Computed values

Mo₂W₃Ta₃ [Immm]
functional: PET-OMat-S (machine-learned potential)
unit cell volume: 268.1 Å³
number of atoms in the cell: 16